Simulation summary

Zr2Nb12N in P4mm, spin-orbit: if heavy; isotropic Eliashberg theory in r2SCAN; r2SCAN superconducting transition temperature from isotropic Eliashberg theory including any spin-orbit correction: 14.4 K